We ran PBEsol on HSE06 bands + spin-orbit coupling on InAl2NP2 [I-4m2, tetragonal] (-3% uniaxial strain along [001]) and found that its isotropic average of the electron mobility at room temperature is 1590 cm²/Vs, its electron mobility parallel to the applied stress at room temperature is 2098 cm²/Vs, its mean transverse electron mobility (⊥ to the loading axis, 300 K) is 1337 cm²/Vs, its directionally averaged hole mobility at room temperature is 147.8 cm²/Vs, its hole mobility along the stress direction at room temperature is 92.51 cm²/Vs and its average μh normal to the stress axis at room temperature is 175.4 cm²/Vs.
When Cl as an interstitial at the interface of C49-TiSi2(131) on Si(111) (1.3×10¹⁴ per cm²) is calculated with HSE06 (remark: another sort of site lies lower; a lone dopant may differ; an idealized interface; the same calculation in r2SCAN failed its lab check), the ΦBn is 0.42 eV and the hole barrier height is 0.73 eV.
We ran r2SCAN+rVV10 on Rb2S [Pnma] and found that its C44 is 5.8 GPa, its C55 is 9.5 GPa and its C66 is 10.1 GPa.
We ran r²SCAN on Mg3In8 [C2/m] and found that its C44 is 11.8 GPa, its C55 is 10.0 GPa, its C66 is 10.0 GPa, its C15 is 2.7 GPa, its C25 is 0.5 GPa and its C35 is -0.5 GPa.